DFT results

With PBEsol, we obtain for InAl6P6Sb (R3m) a unit cell volume (hexagonal axes) of 934.5 Å³ and a number of formula units Z of 3.
With SCAN+rVV10, we obtain for Pd3TeS5 (Cm) a unit cell volume of 340.2 Å³ and a number of atoms in the cell of 18.
Calculations on Mo4S3Se5 (Pm) with GFN1-xTB (tight binding) (remark: doubtful: it relaxed to a cell whose proportions differ from the given one's by over 8%) yield a unit cell volume of 232.3 Å³ and a number of formula units Z of 1.
With rSCAN, we obtain for Ba3GeS4 (P4/mmm) a unit cell volume (Z = 1) of 242.3 Å³.
With PET-MAD-S 1.6 (machine-learned potential), we obtain for zinc-blende AlSb a unit cell volume of 236.5 Å³, a number of atoms in the cell of 8 and a volume per atom of 29.56 Å³.
Calculations on HgGeF6 (P4/mmm) with LDA yield a unit cell volume (Z = 1) of 141.9 Å³.
Calculations on Lu2HfRe5Al (C2/c) with r²SCAN yield a unit cell volume (36 atoms) of 633.2 Å³.
Calculations on Ca3RhAg2 (Cmmm) with r²SCAN yield a unit cell volume of 554.9 Å³ and a number of formula units Z of 4.
With PET-MAD-S 1.6+D3(BJ) (machine-learned potential), we obtain for Sr2SeCl2 (Ibam) a unit cell volume of 688.4 Å³ and a number of atoms in the cell of 20.
Calculations on half-Heusler ZrPdSn with r²SCAN yield a unit cell volume (Z = 4) of 257.4 Å³.
With EAM (force field), we obtain for Ti2CoAl8 (P4/mmm) a unit cell volume of 188.5 Å³ and a number of formula units Z of 1.
Calculations on L12 Cu3Ag (Pm-3m) with LDA yield a unit cell volume (4 atoms) of 49.21 Å³.
Calculations on TiIrSi (Pnma) with r²SCAN yield a unit cell volume of 173.5 Å³ and a number of formula units Z of 4.
Calculations on AgPdGaO4 (Imma) with r²SCAN yield a unit cell volume of 332.9 Å³ and a number of formula units Z of 4.
Calculations on SrCd4 (I4/mmm) with PET-MAD-S 1.6 (machine-learned potential) (remark: doubtful: it relaxed to a cell whose proportions differ from the given one's by over 8%) yield a unit cell volume of 267.9 Å³, a number of atoms in the cell of 10 and a volume per atom of 26.79 Å³.
With rVV10, we obtain for MoS2 (R-3m) a unit cell volume (hexagonal axes) of 178.4 Å³, a number of formula units Z of 3 and a volume per atom of 19.82 Å³.
With r2SCAN+rVV10, we obtain for NaSn2P2 (R-3m) a unit cell volume (hexagonal axes) of 354.0 Å³, a number of atoms in the cell of 15 and a volume per atom of 23.60 Å³.
With r²SCAN, we obtain for LuTiO3Br (C2/m) a unit cell volume of 364.6 Å³ and a number of formula units Z of 4.
Calculations on chalcopyrite TlCuSe2 with r2SCAN+rVV10 yield a unit cell volume of 404.0 Å³ and a number of atoms in the cell of 16.
Calculations on Y2Rh4In3 (Cmce) with r²SCAN yield a unit cell volume (Z = 4) of 701.6 Å³.
With r2SCAN+D3(BJ), we obtain for Sb2PTe3 (Cm) a unit cell volume of 1445 Å³ and a number of formula units Z of 8.
With r2SCAN+D3(BJ), we obtain for SnC (P63/mmc) a unit cell volume (Z = 2) of 91.25 Å³ and a volume per atom of 22.81 Å³.
With PET-MAD-S 1.6 (machine-learned potential), we obtain for ScGe (Cmcm) a unit cell volume (Z = 4) of 152.8 Å³ and a volume per atom of 19.11 Å³.
With PBEsol, we obtain for RuCo (P3m1) a unit cell volume (10 atoms) of 119.4 Å³.
Calculations on CuGeO2 (P4/nmm) with LDA yield a unit cell volume (8 atoms) of 100.2 Å³ and a volume per atom of 12.53 Å³.
With r²SCAN, we obtain for Zr2Be2Tl (Cmmm) a unit cell volume of 170.3 Å³ and a number of formula units Z of 2.
Calculations on anatase-type ZrO2 (I41/amd) with rigid-ion Morse (force field) yield a unit cell volume (12 atoms) of 171.0 Å³ and a volume per atom of 14.25 Å³.
With PBE, we obtain for CeTi2O6 (C2/m) a unit cell volume (Z = 2) of 228.8 Å³.
Calculations on YPd6Si4 (P-6m2) with r²SCAN yield a unit cell volume (11 atoms) of 168.2 Å³ and a volume per atom of 15.29 Å³.
With r2SCAN+rVV10, we obtain for YAc3Te6 (P21/m) a unit cell volume of 710.0 Å³ and a number of formula units Z of 2.
Calculations on In3GaAlSb5 (R3m) with PBEsol yield a unit cell volume (hexagonal axes) of 970.2 Å³ and a number of atoms in the cell of 30.
With PBEsol, we obtain for Ba2SbTaO6 (R-3) a unit cell volume (hexagonal axes, 30 atoms) of 453.9 Å³.